We ran r2SCAN+rVV10 shifted to the HSE06 gap on PbS2 (Pa-3) and found that its long-wavelength refractive index is 2.87, its electronic part of the relative permittivity (ε_el) is 8.26, its refractive index at 589 nm is 3.58, its direct absorption onset at α = 1 μm⁻¹ is 1.84 eV, its calculated optical absorption onset relative to E_g is 0.42 eV and its direct absorption onset at α = 10 μm⁻¹ is 2.05 eV.
When MnMg4Se5 (Cm) is calculated with r2SCAN+rVV10 shifted to the HSE06 gap, the long-wavelength refractive index is 2.13, the electronic part of the relative permittivity (ε_el) is 4.54, the refractive index at 589 nm is 2.22, the optical anisotropy Δn in the long-wavelength limit is 0.016, the refractive-index anisotropy at 589 nm is 0.024 and the V_d is 17.
We ran r2SCAN+rVV10 shifted to the HSE06 gap on KFr2At3 (P-3m1) and found that its long-wavelength refractive index is 1.81, its electronic part of the relative permittivity (ε_el) is 3.27, its refractive index at 589 nm is 1.86, its optical anisotropy Δn in the long-wavelength limit is 0.011, its refractive-index anisotropy at 589 nm is 0.014 and its V_d is 20.
We ran r2SCAN shifted to the HSE06 gap on Mg2Rb2O3 (P2_1/c) and found that its long-wavelength refractive index is 1.70, its electronic part of the relative permittivity (ε_el) is 2.89, its refractive index at 589 nm is 1.72, its optical anisotropy Δn in the long-wavelength limit is 0.026, its refractive-index anisotropy at 589 nm is 0.029 and its V_d is 41.